First-principles data

- KSbI₄ (C2/m, #12), +0.75% biaxial strain in the (100) plane: GW (G0W0 from HSE06) theoretical energy band gap 2.81 eV